Compound  Space group  Method  Remark  Result
IrGa  P6₃/mmc, hexagonal  rSCAN  -  cell volume 62.84 Å³; number of formula units Z 2
SiSSe  P3m1, trigonal  DFT (LDA)  -  unit cell volume 56.92 Å³; number of formula units Z 1; volume per atom 18.97 Å³
VWSn₂  C2/m, monoclinic  DFT-r2SCAN  -  volume of the conventional unit cell 2015 Å³; number of atoms in the cell 96; volume per atom 20.99 Å³
nickel (Ni)  -  DFT-PBE  -  cell volume (4 atoms) 43.14 Å³; volume per atom 10.78 Å³
Fe₇Al₂  P3̄m1, trigonal  DFT-HSE06  doubtful  unit cell volume (Z = 1) 114.4 Å³
Cs₂LiFe(CN)₆  Fm3̄m, cubic  DFT-r2SCAN  -  conventional cell volume (Z = 4) 1167 Å³; volume per atom 18.24 Å³
Cu₃CaYS₄  P4̄3m, cubic  DFT-r2SCAN  -  unit cell volume (9 atoms) 200.9 Å³
CaAuZn₂Ge  I4mm, tetragonal  DFT-r2SCAN  -  volume of the unit cell 192.8 Å³; number of atoms in the cell 10
1T-stannic selenide  P3̄m1, trigonal  rev-vdW-DF2  -  unit cell volume (3 atoms) 78.85 Å³
YInAlN₃  Imm2, orthorhombic  DFT-PBE  -  unit cell volume (12 atoms) 146.5 Å³; volume per atom 12.21 Å³
ZrSiN₂O  Cm, monoclinic  DFT (LDA)  -  cell volume V (Z = 4) 279.2 Å³
Pd₄NiCuSn₂  Pmmm, orthorhombic  HISS  -  unit-cell volume (8 atoms) 120.2 Å³
CoCuAl  F4̄3m, cubic  DFT-PBEsol  -  cell volume (12 atoms) 163.6 Å³
Cs₂LiPS₄  Cmc2₁, orthorhombic  DFT-r2SCAN  -  unit-cell volume (Z = 4) 938.9 Å³; volume per atom 29.34 Å³
Ag₂Co₅Cu  Cmmm, orthorhombic  EAM (force field)  -  cell volume (16 atoms) 207.6 Å³
Na₄SnGeBr₂Cl₆  Pm, monoclinic  r2SCAN+rVV10  -  unit cell volume 352.9 Å³; number of formula units Z 1
MgCuP  P6₃mc, hexagonal  OFR2  -  unit cell volume (6 atoms) 87.99 Å³; volume per atom 14.67 Å³
ScMg₂  P3̄m1, trigonal  DFT-r2SCAN  -  unit-cell volume (6 atoms) 142.3 Å³; volume per atom 23.71 Å³
Ag₂HgSiOTe₃  Cm, monoclinic  DFT-HSE06  -  conventional cell volume 460.8 Å³; number of formula units Z 2; volume per atom 28.80 Å³
Rh₂PtIn  I4/mmm, tetragonal  DFT-r2SCAN  -  cell volume V (Z = 2) 123.8 Å³; volume per atom 15.48 Å³
LaGd₂Mg₃CdIn₂  Amm2, orthorhombic  DFT-r2SCAN  -  cell volume V 480.8 Å³; number of formula units Z 2
LuSnO  P4/nmm, tetragonal  PBEsol+U  -  unit cell volume 112.9 Å³; number of formula units Z 2
RuCuCo₂Al₄  I4/mmm, tetragonal  BLYP  -  cell volume V (Z = 2) 209.9 Å³; volume per atom 13.12 Å³
ZnMn3O6  R3  DFT-r2SCAN  -  cell volume (hexagonal axes) 294.9 Å³; number of atoms in the cell 30
Zn₃B₂Ge₃C₂  P6̄m2, hexagonal  DFT-PBE  -  unit-cell volume 132.7 Å³; number of atoms in the cell 10
KGdTe₂  R3̄m, rhombohedral  r2SCAN+rVV10  -  cell volume (hexagonal axes) 426.1 Å³; number of formula units Z 3
BeZn₃Se₄  P4̄3m, cubic  MACE-MPA-0+D3(BJ) (machine-learned potential)  -  unit cell volume 169.6 Å³; number of formula units Z 1
ZnTl₂Se₄  I4̄2m, tetragonal  r2SCAN+rVV10  -  unit cell volume (Z = 2) 390.5 Å³
LiGaGeO₄  I4̄, tetragonal  DFT-r2SCAN  -  cell volume V 175.4 Å³; number of formula units Z 2
NiMo₂O₆  Pnnm, orthorhombic  r2SCAN+U  -  cell volume 197.8 Å³; number of formula units Z 2
Mg₅Cd₂O₇  C2/m, monoclinic  DFT-r2SCAN  -  volume of the unit cell (28 atoms) 294.8 Å³
La₃Co₁₃B₂  P6/mmm, hexagonal  DFT-PBE  -  unit-cell volume 242.6 Å³; number of formula units Z 1